{"compound": "InSe2", "space_group": "C2/m", "method": "HSE06, with r2SCAN's spin-orbit correction", "computed absorber energy bandgap (E_g) in the photodiode [eV]": 0.87}
{"compound": "Si19As4", "space_group": "P3m1", "system": "wavelength: 850, thickness: 600, diameter: 5, bias: 1.2, gap: HSE06, bands: hse06", "method": "HSE06, with r2SCAN's spin-orbit correction", "computed absorber energy bandgap (E_g) in the photodiode [eV]": 1.00}
{"compound": "orthorhombic perovskite ScSmO3", "method": "HSE06, without spin-orbit coupling", "remark": "4f levels left out", "computed absorber energy bandgap (E_g) in the photodiode [eV]": 6.23}